Computed values

Hf2As3PS4 (space group R3m) by r²SCAN+rVV10 → unit cell volume (hexagonal axes) 707.1 Å³, number of atoms in the cell 30
CaCoCrVSe6 (space group P1) by r²SCAN → unit cell volume 1668 Å³, number of atoms in the cell 80
NaAuGeTe3 (space group P21/m) by r²SCAN+rVV10 → volume of the unit cell 353.0 Å³, number of formula units Z 2
TeI6 (space group P2_1/m) by r²SCAN+rVV10 → unit cell volume (14 atoms) 655.1 Å³
NbRuP (space group F-43m) by HSE06 → unit cell volume 193.3 Å³, number of atoms in the cell 12
cesium silver antimony chloride double perovskite (space group Fm-3m) by vdW-DF2 → unit cell volume 1334 Å³, number of atoms in the cell 40
Ca2O2BrCl (space group C2/m) by LDA → volume of the conventional unit cell 456.4 Å³, number of formula units Z 4, volume per atom 19.02 Å³
ScInN2 (space group R-3m) by PET-OMat-S+D3(BJ) (machine-learned potential) → unit cell volume (hexagonal axes) 143.5 Å³, number of formula units Z 3, volume per atom 11.96 Å³
V3TcB4 (space group Pmm2) by r²SCAN → volume of the conventional unit cell 73.20 Å³, number of formula units Z 1
Hf2Zr8ZnSb5 (space group I422) by GGA-PBEsol → unit cell volume 669.4 Å³, number of atoms in the cell 32
NbNi2Sn (space group Fm-3m) by PET-OMat-S (machine-learned potential) → cell volume V (16 atoms) 237.5 Å³
ZnPbPAs (space group P3m1) by PBEsol+D3(BJ) → cell volume V 95.03 Å³, number of atoms in the cell 4